Simulation summary

Formula; Theory; Conduction band discontinuity ΔE_c (positive if higher in InAs) [eV]; Valence band discontinuity ΔE_v (positive if higher in AlAs0.3125Sb0.6875) [eV]; Calculated band gap E_g of AlAs0.3125Sb0.6875 [eV]; Calculated band gap E_g of InAs [eV]
AlAs0.3125Sb0.6875/InAs on GaSb(110); HSE06 + SOC; -1.321; 0.114; 1.460; 0.253